Computed values

[r²SCAN] ScMgRh4In2 (P4/mmm): resistivity times mean free path along worst axis = 24.0 ×10⁻¹⁶ Ω m²
[r²SCAN] Ba2SrCa6 (No. 12): resistivity times mean free path along worst axis = 64.8 ×10⁻¹⁶ Ω m², spin polarisation of current = 32 %
[r²SCAN] ErCoC (No. 131): resistivity times mean free path along worst axis = 83.2 ×10⁻¹⁶ Ω m²
[r²SCAN+rVV10] La4CSe2S (No. 10): resistivity times mean free path along worst axis = 36.1 ×10⁻¹⁶ Ω m²
[r²SCAN] LiSc3Pa3S8 (No. 166): resistivity times mean free path along worst axis = 35.4 ×10⁻¹⁶ Ω m², spin polarisation of current = -30 %
[r²SCAN] Sc2InAl (No. 139): resistivity times mean free path along worst axis = 18.3 ×10⁻¹⁶ Ω m²
[r²SCAN] Pd2Ag5 (C2/m): resistivity times mean free path along worst axis = 14.3 ×10⁻¹⁶ Ω m²
[r²SCAN] Ti3ZnN (Cmcm): resistivity times mean free path along worst axis = 49.5 ×10⁻¹⁶ Ω m²